Calculated properties

- La$_{2}$MgCu$_{2}$ (P4/mbm): r²SCAN absorption cross section per particle volume (C$_{abs}$/V) for a small sphere immersed in water, 400 to 700 nm 25 μm²/μm³, absorption cross section per particle volume (C$_{abs}$/V) for a small sphere immersed in water, 700 to 1350 nm 5.1 μm²/μm³
- ZnAl$_{3}$GeN$_{5}$ (P1): r²SCAN magnetization M 0.00 μB per atom
- PbCd$_{2}$O$_{4}$ (Pbam): r²SCAN mean atomic volume 13.4 A^3/atom
- C$_{15}$H$_{8}$O$_{7}$S (P$\bar{1}$): r2SCAN+rVV10 electron effective mass m* 2.50 m₀
- LaTa7O19 (Amm2): HSE calculated minimum direct band gap 4.60 eV
- BiSF (Pnma), positive charge carriers (holes): r2SCAN + SOC thermoelectric power (TEP) at 900 K with doping of 1e+18 per cubic centimetre 808 μV K⁻¹, thermoelectric power (TEP) at 900 K with doping of 1e+19 per cubic centimetre 610 μV K⁻¹, thermoelectric power (TEP) at 900 K with doping of 1e+20 per cubic centimetre 412 μV K⁻¹, thermoelectric power (TEP) at 900 K with doping of 1e+21 per cubic centimetre 216 μV K⁻¹
- AgGaSe$_{2}$(103) [I$\bar{4}$2d]/4H SiC(10$\bar{1}$0): r2SCAN+rVV10 W$_{sep}$ 2.06 J m⁻², minimum atom–atom distance between film and substrate 2.00 Å
- BaGe2NbN5 (P63/mmc), no spin: r²SCAN mean atomic volume 15.0 A^3/atom
- MnNi$_{5}$Zn$_{2}$ (I4/mmm): r²SCAN magnetization M 0.00 μB per atom
- ZrCoZn$_{11}$ (C2/m): r2SCAN + SOC magnetic anisotropy energy density 0.12 MJ/m³, E$_{MCA}$ 0.14 meV per magnetic atom, spin magnetization μ₀M 0.08 T
- a-Au$_{20}$Ca$_{32}$Nb$_{27}$Ti$_{21}$: r²SCAN (remark: a learned potential made the glass) dens. 6.020 g/cm3, formation energy per atom -0.089 eV atom⁻¹
- LuNbO$_{4}$(010) [C2/c] on a HfO$_{2}$(100) [Pca2$_{1}$] substrate: r2SCAN+rVV10 with HSE06 band edges valence-band offset (LuNbO$_{4}$ minus HfO$_{2}$) -0.23 eV, conduction-band offset (LuNbO$_{4}$ minus HfO$_{2}$) -1.07 eV
- a-B$_{13}$Co$_{77}$Ti$_{10}$: r²SCAN (remark: a learned potential made the glass) constant-volume specific heat (harmonic approximation, 500 K) 0.461 J/(g K), constant-volume specific heat (harmonic approximation, 600 K) 0.468 J/(g K)
- FeMoO6Sr2 (C2/m, #12): HSE calculated E$_{g}$ 0.00 eV; vs experimental value: FeMoO6Sr2 (double perovskite, P4/mmm): band gap = 0 eV (metallic, no gap)
- ErH2 deposited on β-Ga2O3(001): r2SCAN with HSE06 band edges (remark: this method failed its lab check; 4f levels left out) electron injection barrier -0.28 eV, hole injection barrier 4.46 eV
- FeRuRh$_{2}$ (P4/mmm): r²SCAN electronic DOS at the Fermi energy 0.72 per eV per atom
- NbOI$_{3}$ (C2): r2SCAN + SOC (remark: The undoped crystal's own electrons and holes change the coefficient by 10 μV/K or more up to 10¹⁹ per cm³ at 900 K, and the second set's often at heavier doping and lower temperature too. Those values hang on the gap, and on giving electrons and holes the same relaxation time. r2SCAN usually makes a gap too narrow. HSE06 gives these bands a gap of 1.42 eV) 600 K intrinsic carrier concentration 6.8e+16 cm^-3, 900 K intrinsic carrier concentration 2.2e+18 cm^-3
- Zr$_{2}$HfS$_{2}$Se$_{4}$ (P3m1), (0001) in-plane biaxial strain of -1.5%: SCAN calculated E$_{g}$ 0.40 eV
- In$_{3}$VO$_{7}$ (Cmcm), positive charge carriers (holes): r2SCAN + SOC thermoelectric power (TEP) at 600 K with doping of 1e+18 per cubic centimetre 784 μV K⁻¹, thermoelectric power (TEP) at 600 K with doping of 1e+19 per cubic centimetre 586 μV K⁻¹, thermoelectric power (TEP) at 600 K with doping of 1e+20 per cubic centimetre 389 μV K⁻¹, thermoelectric power (TEP) at 600 K with doping of 1e+21 per cubic centimetre 204 μV K⁻¹
- La$_{2}$PbSe (P4/mmm), wavelength: 633, thickness: 10: r²SCAN smallest eigenvalue of the plasma frequency tensor 2.07 eV, second-largest principal plasma energy ħω_p as a fraction of the largest 1, reflectance at 633 nm 34 %, −Re(ε)/Im(ε) at a wavelength of 633 nm 0.00, lightness in CIE L*a*b* colour space 64, a* (CIE 1976 L*a*b*) 1
- Ca3EuCl4F4 (P4mm): HSE calculated minimum direct band gap 3.29 eV
- ordered Sc$_{0.5}$Al$_{0.5}$N (P4/mmm), +3.6% biaxial (001) strain at constant perpendicular cell length: GGA-PBEsol calculated E$_{g}$ 0.69 eV
- HfNiRhZn (F$\bar{4}$3m): r²SCAN electronic DOS at the Fermi energy 0.65 per eV per atom
- Pd$_{7}$Ga$_{3}$ (C2/m): r²SCAN electronic DOS at the Fermi energy 0.28 per eV per atom